Computed values

vacancy-ordered double perovskite Cs2TeBr6 (space group Fm-3m) by HSE06 → conventional cell volume (36 atoms) 1412 Å³, volume per atom 39.24 Å³
Y2GeI2 (space group R-3m) by rev-vdW-DF2 → conventional cell volume (hexagonal axes, 15 atoms) 482.1 Å³